Computed values

Crystal & Space group & Theory & Result \\
\hline
ZnPb₃Se₂Te₂ & R3m, no. 160 & DFT-HSE06 & calculated E_g^dir 1.392 eV \\
HgZn₄Se₂Te₃ & R3m, no. 160 & Hartree-Fock & calculated electronic band gap 6.14 eV \\